Q: What does optB88-vdW give for CuPt-ordered In2PAs?
A: The volume of the conventional unit cell (hexagonal axes) is 339.7 Å³ and the number of formula units Z is 3.

Task: estimate the HSE06+D3 result for TiOBr [Pmmn, orthorhombic].
Answer: volume of the conventional unit cell 217.2 Å³ and number of formula units Z 4

Q: What does PET-OMat-S (machine-learned potential) give for TiNb [Imma, orthorhombic]?
A: The volume of the conventional unit cell is 141.9 Å³ and the number of formula units Z is 4.

Task: estimate the r2SCAN meta-GGA result for Hf4BN2 [R-3m, rhombohedral].
Answer: volume of the conventional unit cell (hexagonal axes) 293.6 Å³ and number of atoms in the cell 21

Task: estimate the rigid-ion Morse (force field) result for Si3GeO8 [P3, trigonal].
Answer: volume of the conventional unit cell 211.4 Å³ and number of formula units Z 1

Q: What does PET-OMat-S (machine-learned potential) give for Ta2NbC3 [I4/mmm, tetragonal]?
A: The volume of the conventional unit cell (Z = 2) is 135.6 Å³.

Task: estimate the WC result for CrB-type MoB.
Answer: volume of the conventional unit cell 82.03 Å³ and number of formula units Z 4

Task: estimate the GGA-PBEsol result for Ba2SrUO6 [R-3, rhombohedral].
Answer: volume of the conventional unit cell (hexagonal axes, Z = 3) 511.5 Å³

Q: What does optB86b-vdW give for perovskite NdScO3?
A: The volume of the conventional unit cell is 258.8 Å³ and the number of formula units Z is 4.

Q: What does SG4 give for Zr4Cu [I4/mmm, tetragonal]?
A: The volume of the conventional unit cell (Z = 2) is 201.2 Å³.

Task: estimate the GGA-PBEsol result for BeSnS2 [P3m1, trigonal].
Answer: volume of the conventional unit cell (4 atoms) 86.51 Å³

Task: estimate the BEEF-vdW result for Al3CuNi2 [Imma, orthorhombic].
Answer: volume of the conventional unit cell 351.9 Å³ and number of atoms in the cell 24

Task: estimate the MACE-MPA-0 (machine-learned potential) result for hexagonal NiSb.
Answer: volume of the conventional unit cell 71.00 Å³ and number of atoms in the cell 4

Task: estimate the SevenNet-0 (machine-learned potential) result for SrYScTe4 [P2/m, monoclinic].
Answer: volume of the conventional unit cell 257.0 Å³ and number of atoms in the cell 7

Q: What does GGA-PBEsol give for AlAg [P4/nmm, tetragonal]?
A: The volume of the conventional unit cell is 64.98 Å³ and the number of formula units Z is 2.

Q: What does r2SCAN meta-GGA give for Li3IrAl2 [P-3m1, trigonal]?
A: The volume of the conventional unit cell is 178.4 Å³, the number of formula units Z is 2 and the volume per atom is 14.87 Å³.

Q: What does r2SCAN meta-GGA give for NaCm2F8 [C2/m, monoclinic]?
A: The volume of the conventional unit cell (22 atoms) is 303.6 Å³.

Q: What does GGA-PBEsol give for Ga4AsN3 [P-43m, cubic]?
A: The volume of the conventional unit cell is 110.5 Å³ and the number of atoms in the cell is 8.

Task: estimate the r2SCAN meta-GGA result for Ti5NiRh4 [P4/mmm, tetragonal].
Answer: volume of the conventional unit cell (10 atoms) 144.9 Å³

Task: estimate the r²SCAN+rVV10 result for Na5Te3 [I4/m].
Answer: volume of the conventional unit cell (32 atoms) 1072 Å³ and volume per atom 33.50 Å³

Q: What does r2SCAN meta-GGA give for FeRuP [Pnma, orthorhombic]?
A: The volume of the conventional unit cell (12 atoms) is 141.6 Å³.

Q: What does GGA-PBE give for SnSe2O6 [Pa-3, cubic]?
A: The volume of the conventional unit cell is 585.2 Å³, the number of atoms in the cell is 36 and the volume per atom is 16.26 Å³.

Task: estimate the GGA-PBE result for Sr2AlNbO6 [P4/mmm, tetragonal].
Answer: volume of the conventional unit cell 123.1 Å³, number of atoms in the cell 10 and volume per atom 12.31 Å³

Q: What does SevenNet-l3i5 (machine-learned potential) give for PdAgSb4 [P4/mmm, tetragonal]?
A: The volume of the conventional unit cell (Z = 1) is 153.8 Å³.

Q: What does Stillinger-Weber (force field) give for ordered ZnSe0.25Te0.25S0.5 [Cm, monoclinic]?
A: The volume of the conventional unit cell is 366.5 Å³ and the number of atoms in the cell is 16.

Q: What does r2SCAN meta-GGA give for BaZnGa2In [I-4m2]?
A: The volume of the conventional unit cell (10 atoms) is 237.6 Å³.

Task: estimate the r²SCAN+U result for Cr4O(PO4)2 [P21/c, monoclinic].
Answer: volume of the conventional unit cell 694.2 Å³ and number of atoms in the cell 60

Q: What does B3LYP give for Sn12Ge12O47S [Amm2, orthorhombic]?
A: The volume of the conventional unit cell is 1600 Å³ and the number of atoms in the cell is 144.

Q: What does PET-OMAD-S (machine-learned potential) give for CdZnS2 [P3m1, trigonal]?
A: The volume of the conventional unit cell is 350.4 Å³ and the number of formula units Z is 4.

Task: estimate the r2SCAN meta-GGA result for SrCo2Al9 [P6/mmm, hexagonal].
Answer: volume of the conventional unit cell (Z = 1) 208.1 Å³

Q: What does r2SCAN meta-GGA give for Y2Cd3In3 [Pmmm]?
A: The volume of the conventional unit cell is 190.8 Å³ and the number of formula units Z is 1.

Q: What does HSEsol+SOC give for Pd3Cu [Pmm2, orthorhombic]?
A: The volume of the conventional unit cell is 55.44 Å³ and the number of atoms in the cell is 4.